ZrSe2 [No. 164] (temperature: 300, bands: hse06, carriers: electrons, doping: 19) was studied in r²SCAN's bands fitted to HSE06's (with spin-orbit coupling), where its band gap of the bands used, in HSE06 with spin-orbit coupling equals 0.42 eV.
Within r²SCAN's bands fitted to HSE06's (with spin-orbit coupling), CdAlSbSe [No. 160] (temperature: 600, bands: hse06, carriers: holes, doping: 19) is found to have a band gap of the bands used, in HSE06 with spin-orbit coupling of 1.06 eV.
Within r²SCAN's bands fitted to HSE06's (with spin-orbit coupling), Cu2AlBS4 [I-4] is found to have a band gap of the bands used, in HSE06 with spin-orbit coupling of 2.99 eV.
SnGeSeS [No. 160] was studied in r²SCAN's bands fitted to HSE06's (with spin-orbit coupling), where its band gap of the bands used, in HSE06 with spin-orbit coupling equals 0.36 eV.